Computed values

## tetragonal Sc3Ir2Ag [P4/mmm, No. 123]
r2SCAN meta-GGA results
lowest optical phonon at the zone centre (negative if imaginary): 76.14 cm⁻¹

## SrPd2Bi2 [P4/nmm]
r2SCAN+rVV10 results
colour CIELAB (L*): 72
colour CIELAB (a*): 17
colour CIELAB (b*): 12
colour CIELAB (C*): 21

## Sr3AlN3 [P63/m], at 600 K
r2SCAN meta-GGA results
frequency below which heat is carried (50%): 49 cm-1
frequency below which heat is carried (90%): 123 cm-1

## hexagonal Y10Ge3As3 [P-62m, No. 189]
r2SCAN meta-GGA results
colour CIELAB (L*): 71
colour CIELAB (a*): 3
colour CIELAB (b*): 2
colour CIELAB (C*): 4

## tetragonal Rh2TiIn [I4/mmm, No. 139]
r2SCAN meta-GGA results
formation energy: -0.77 eV per atom

## orthorhombic Ti3Sn2O10 [Cmm2, No. 35], electrons in the conduction band
r2SCAN with spin–orbit coupling results
highest power factor over relaxation time (300 K): 4.6 ×10¹⁰ W/(m K² s)
highest power factor over relaxation time (600 K): 11 ×10¹⁰ W/(m K² s)
highest power factor over relaxation time (900 K): 17 ×10¹⁰ W/(m K² s)

## monoclinic zinc selenite [P2_1/c, No. 14]
r2SCAN meta-GGA results
isochoric specific heat at 298 K: 0.498 J/(g K)

## tetragonal plumbous oxide [I4/m, No. 87]
r2SCAN+rVV10 results
electron effective mass: 0.39 electron masses